r2SCAN+rVV10 gives RbCrP2Se5S2 (C2) an electron effective mass of 3.90 m0. r2SCAN predicts that Al4Lu2Sr6O15 (No. 5) has an electron effective mass of 0.44 m0. HSE06 gives GaInCu2Se2S2 (No. 42) an electron effective mass of 0.13 m0. r2SCAN+rVV10 predicts that AgAs2F12 (No. 2) has an electron effective mass of 13.00 m0. r2SCAN predicts that AgZrVO5 (C2/c) has an electron effective mass of 1.40 m0. r2SCAN+rVV10 gives Cu3Rb3As2 (No. 166) an electron effective mass of 0.44 m0. r2SCAN predicts that InTlS2-III (No. 194) has an electron effective mass of 0.32 m0. r2SCAN predicts that SnScCuSe3 (No. 11) has an electron effective mass of 0.59 m0. HSE06 with spin-orbit coupling where it matters, over all directions predicts that AgCsTe (No. 12) (carriers: both) has an electron effective mass of 0.24 m0. PBEsol predicts that MgPbS2 (No. 122) has an electron effective mass of 0.48 m0. r2SCAN+U gives AgCr(SO4)2 (C2/m) an electron effective mass of 13.00 m0. r2SCAN+rVV10 gives C7H7IO (Pca21) an electron effective mass of 3.90 m0. r2SCAN predicts that GaMgF5 (No. 19) has an electron effective mass of 0.59 m0. r2SCAN+rVV10 predicts that Mg2BaSb2 (No. 139) has an electron effective mass of 0.42 m0. r2SCAN predicts that ZrLi2F6 (No. 15) has an electron effective mass of 11.00 m0. r2SCAN+U gives Ag(VO)2(PO4)2 (P21/c) an electron effective mass of 18.00 m0. r2SCAN+rVV10 gives C14H16N2O2 (No. 4) an electron effective mass of 5.70 m0. LDA predicts that C4H9PO4S (No. 7) has an electron effective mass of 2.99 m0. r2SCAN predicts that SnCd2Rb3F9 (No. 164) has an electron effective mass of 0.52 m0. r2SCAN gives RbAsS3 (No. 71) an electron effective mass of 0.99 m0. rVV10 predicts that Ge2H6O2Te (No. 63) has an electron effective mass of 0.40 m0. r2SCAN+rVV10 gives HgLaCsTe3 (No. 63) an electron effective mass of 0.30 m0. BLYP gives GaSiO3 (P-31m) (+2.25% shear strain between [1-100] and [0001]) an electron effective mass of 0.35 m0. mBEEF gives a two-dimensional crystal of GaHgTeI (No. 156) (3 layers thick) an electron effective mass of 0.14 m0.